Computed values

At the HISS level, FeCoPt6Cu8 (P-1) (remark: another spin order may be lower) shows a magnetic moment of 5.74 μB/formula unit.

According to r2SCAN, Ti₅Mn₄ (C2/m) has a magnetic moment of 0.00 μB/formula unit.

According to HSE06, Hf3GeO8 (I-42m) has a magnetic moment of 0.00 μB/formula unit.

According to r2SCAN, CuTeF₆ (P1̄) has a magnetic moment of 0.00 μB/formula unit.

According to r2SCAN+U, AlTi(BO₃)₂ (P2/c) (remark: the magnetic order is undecided) has a magnetic moment of 1.0 μB/formula unit.

At the vdW-DF2 level, C14 HfMn₂ (P6₃/mmc) shows a magnetic moment of 1.3 μB/formula unit.

According to r2SCAN, BaRu2Ga6 (I4/mmm) has a magnetic moment of 0.00 μB/formula unit.

According to r2SCAN, FeZn2 (Cmcm) has a magnetic moment of 2.54 μB/formula unit.